Crystal & Symmetry & Theory & Result \\
\hline
Y6IrBi2 & P-62m, #189 & r2SCAN+rVV10 & field gradient Vzz (Bi) -5.37 ×10²¹ V/m²; field gradient's asymmetry (Bi) 0.00; quadrupole coupling size (Bi) 54.8 MHz; highest NQR line (Bi) 9.13 MHz \\
Ta4CoAl & P4/mcc & DFT (r2SCAN) & field gradient Vzz (Ta) 11.3 ×10²¹ V/m²; field gradient's asymmetry (Ta) 0.14; quadrupole coupling size (Ta) 863 MHz; highest NQR line (Ta) 185 MHz; field gradient Vzz (Co) 2.94 ×10²¹ V/m²; field gradient's asymmetry (Co) 0.00 \\
NbPd8 & I4/mmm & DFT (r2SCAN) & field gradient Vzz (Nb) -1.08 ×10²¹ V/m²; field gradient's asymmetry (Nb) 0.00; quadrupole coupling size (Nb) 8.39 MHz; highest NQR line (Nb) 1.40 MHz \\
Ca$_4$NH$_5$ & Immm, No. 71 & DFT (r2SCAN) & field gradient Vzz (N) 1.75 ×10²¹ V/m²; field gradient's asymmetry (N) 0.11; quadrupole coupling size (N) 0.867 MHz; highest NQR line (N) 0.675 MHz \\
Ba2ThI8 & C2/m, #12 & r2SCAN+rVV10 & field gradient Vzz (Ba) -3.92 ×10²¹ V/m²; field gradient's asymmetry (Ba) 0.99; quadrupole coupling size (Ba) 22.4 MHz; highest NQR line (Ba) 12.9 MHz; field gradient Vzz (Th) -16.2 ×10²¹ V/m²; field gradient's asymmetry (Th) 0.04 \\
C$_{14}$H$_{14}$FeO$_7$ & P2$_1$, No. 4 & r2SCAN+rVV10 & field gradient Vzz (Fe) -7.44 ×10²¹ V/m²; field gradient's asymmetry (Fe) 0.61 \\
Sc$_2$As & Pnma, No. 62 & DFT (r2SCAN) & field gradient Vzz (As) 5.99 ×10²¹ V/m²; field gradient's asymmetry (As) 0.33; quadrupole coupling size (As) 45.0 MHz; highest NQR line (As) 22.9 MHz \\
ZrTi$_2$InC & P4/mmm, No. 123 & DFT (r2SCAN) & field gradient Vzz (Zr) -19.3 ×10²¹ V/m²; field gradient's asymmetry (Zr) 0.00; quadrupole coupling size (Zr) 82.2 MHz; highest NQR line (Zr) 24.7 MHz; field gradient Vzz (Ti) -11.7 ×10²¹ V/m²; field gradient's asymmetry (Ti) 0.24 \\